{"formula": "AgMn(PO4)2", "sg": "C2/m", "case": "(10-1) surface, ending in O over O and 2 O", "xc": "r²SCAN", "atom-projected moment m of the Ag atoms closest to the surface [μB]": 0.36, "atom-projected moment m of the Mn atoms closest to the surface [μB]": 2.38}
{"formula": "tetragonal BCr(112) surface", "sg": "I4_1/amd, no. 141", "case": "B termination above Cr", "xc": "r²SCAN", "atom-projected moment m of the Cr atoms closest to the surface [μB]": 0.51}
{"formula": "Rb4Fe2S5", "sg": "P-1", "case": "(110) surface, ending in Rb over 2 Rb", "xc": "r²SCAN+rVV10", "atom-projected moment m of the Fe atoms closest to the surface [μB]": 3.42}
{"formula": "MoNiO4(110) surface", "sg": "Cmcm, no. 63", "case": "O termination above Mo and 3 O", "xc": "r²SCAN+U", "atom-projected moment m of the Ni atoms closest to the surface [μB]": 1.65}
{"formula": "FeInLa3S7(10-10) surface", "sg": "P6_3, no. 173", "case": "half a layer of Fe termination above S, S, S, La, LaS, InS, La, S, S, S, S, La, InS, LaS, La, S, S, S, 2 Fe and S", "xc": "r²SCAN", "atom-projected moment m of the Fe atoms closest to the surface [μB]": 3.09}
{"formula": "CoSb3Zr5(0001) surface", "sg": "P6_3/mcm, no. 193", "case": "half a layer of Zr2Co termination above Zr3Sb3", "xc": "r²SCAN", "atom-projected moment m of the Co atoms closest to the surface [μB]": 1.23}
{"formula": "Rb2KNiF6", "sg": "I4/mmm", "case": "(101) surface, ending in half a plane of K over Rb", "xc": "r²SCAN+U", "atom-projected moment m of the Ni atoms closest to the surface [μB]": 0.92}